Within PET-OMAD-S (machine-learned potential), HfTi5C3N3 (space group Cm) is found to have a unit-cell volume (24 atoms) of 239.7 Å³.
FeCoAl2 (space group P4/mmm) was studied in r2SCAN meta-GGA (remark: doubtful: it relaxed to a cell whose proportions differ from the given one's by over 8%), where its unit-cell volume (Z = 1) equals 48.18 Å³.